formula	space group	method	energy separation ΔE to the next valence band [eV]
SrSiN$_{2}$	I-42d, no. 122	r2SCAN meta-GGA	0.00
LuBi3O6	R-3	r2SCAN meta-GGA	0.00
C11H9Cl2N3O4	P-1	r2SCAN+rVV10	0.05
CsSrYBr6	P-31c	r2SCAN+rVV10	0.00
kesterite copper zinc germanium sulfide	-	r2SCAN meta-GGA	0.03
CuAs$_{3}$O$_{8}$	C2/m, no. 12	r2SCAN meta-GGA	0.24
NaTbP2S6	P-1	r2SCAN meta-GGA	0.06
ethanol (C$_{2}$H$_{6}$O)	Pc, no. 7	r2SCAN+rVV10	0.04
LaBi$_{2}$O$_{4}$I	P4/mmm, no. 123	r2SCAN meta-GGA	0.16
ZrZnPN	R-3m	r2SCAN meta-GGA	0.00
RbRaVS4	P21/m	r2SCAN+rVV10	0.04
SnGe$_{4}$Te$_{4}$Se	R3m, no. 160	r2SCAN+rVV10	0.28
Mg(ClO$_{4}$)$_{2}$·4H$_{2}$O	C2/m, no. 12	r2SCAN+rVV10	0.05
In$_{2}$SnTe	I-42d, no. 122	r2SCAN+rVV10	0.00
Cs$_{3}$Nd$_{2}$BiSe$_{6}$	C2/m, no. 12	r2SCAN+rVV10	0.05
KAg(NO$_{3}$)$_{2}$	C2/c, no. 15	r2SCAN meta-GGA	0.00
CH$_{5}$N$_{5}$O$_{6}$PbS	P-1, no. 2	r2SCAN+rVV10	0.14
Ho$_{2}$Te$_{3}$	Fddd, no. 70	r2SCAN+rVV10	0.00
Tl2Cd3F8	C2/m	r2SCAN meta-GGA	0.11
LiYRuH$_{6}$	F-43m, no. 216	r2SCAN meta-GGA	0.00
ZnAl2Se3S	P1	r2SCAN meta-GGA	0.01
Cs$_{2}$TlSc$_{3}$F$_{12}$	R-3m, no. 166	r2SCAN meta-GGA	1.57
ZnPtF6	P-31c	r2SCAN meta-GGA	0.00
SrTeS₂	#15	r2SCAN+rVV10	0.00